First-principles data

Ti2S4Br3Cl (P1)
functional: r2SCAN+D3(BJ)
volume of the conventional unit cell: 234.1 Å³
number of atoms in the cell: 10

Pb3Rh2 (R-3c)
functional: r2SCAN
unit cell volume (hexagonal axes): 712.8 Å³
number of formula units Z: 6

Pb2HfTiO6 (R3m)
functional: MACE-MPA-0 (machine-learned potential)
unit cell volume (hexagonal axes): 411.8 Å³
number of formula units Z: 3

delafossite CuGaO2 (R-3m)
functional: r2SCAN
unit cell volume (hexagonal axes): 130.6 Å³
number of formula units Z: 3

Cu7W (Fm-3m)
functional: r2SCAN
unit cell volume: 392.8 Å³
number of atoms in the cell: 32

CMnN2 (P63/mmc)
functional: r2SCAN
cell volume: 90.64 Å³
number of formula units Z: 2
volume per atom: 11.33 Å³

B2Ga2Mn5 (Cmce)
functional: r2SCAN
cell volume: 413.6 Å³
number of atoms in the cell: 36

AgCoPd2 (R3m)
functional: r2SCAN
conventional cell volume (hexagonal axes): 176.2 Å³
number of atoms in the cell: 12

Al3Cu2Rh (Fmm2)
functional: PBEsol
unit cell volume: 332.3 Å³
number of atoms in the cell: 24

CoMg3O5Zn (Imm2)
functional: rigid-ion Morse (force field)
volume of the conventional unit cell (Z = 2): 188.7 Å³

BaGaHSi (P3m1)
functional: r2SCAN
cell volume V: 83.04 Å³
number of formula units Z: 1

MgO3Si (R3c)
functional: rSCAN
unit cell volume (hexagonal axes): 249.5 Å³
number of atoms in the cell: 30